Crystal	Symmetry	Method	Result
MnPt2Ga	Fm-3m	r2SCAN meta-GGA	unit cell volume 237.0 Å³; number of formula units Z 4
Na3SbO3	I-43m	MACE-MPA-0 (machine-learned potential)	unit-cell volume (Z = 8) 890.0 Å³
TiVS2	P-3m1	DFT (PBE)	cell volume V 56.96 Å³; number of atoms in the cell 4; volume per atom 14.24 Å³
NaNbMoO6	P2_1	r2SCAN meta-GGA	cell volume 227.5 Å³; number of formula units Z 2; volume per atom 12.64 Å³
SnGeO4	P2_1/c	rigid-ion Morse (force field)	cell volume 127.4 Å³; number of formula units Z 2; volume per atom 10.62 Å³
Ba2CuSe3	P-6	DFT (PBEsol)	unit cell volume (Z = 1) 231.0 Å³
TiTa2Mo3	Cmm2	HSE06 hybrid DFT	unit cell volume (12 atoms) 197.3 Å³
NbAs	I41md	DFT (PBEsol)	unit cell volume (8 atoms) 137.2 Å³
Ta7Mo	Cmmm	HSE06 hybrid DFT	conventional cell volume 283.6 Å³; number of atoms in the cell 16; volume per atom 17.72 Å³
ZrScN2	P4/mmm	DFT (PBE)	unit cell volume 47.08 Å³; number of formula units Z 1
LaMg2Ge2	P4/mmm	r2SCAN meta-GGA	volume of the unit cell 112.2 Å³; number of formula units Z 1; volume per atom 22.45 Å³
InCu5	P-3m1	r2SCAN meta-GGA	cell volume (6 atoms) 81.71 Å³
Co2GaGe2	P-3m1	HSEsol	volume of the conventional unit cell 64.50 Å³; number of formula units Z 1
Mg3Hg2ZnS6	P3m1	rVV10+SOC	unit cell volume (12 atoms) 285.1 Å³; volume per atom 23.76 Å³
HfIr	Cmmm	HSE06 hybrid DFT	unit cell volume 138.6 Å³; number of formula units Z 4
KAlSiTe4	I222	r2SCAN+rVV10	unit-cell volume (Z = 2) 492.8 Å³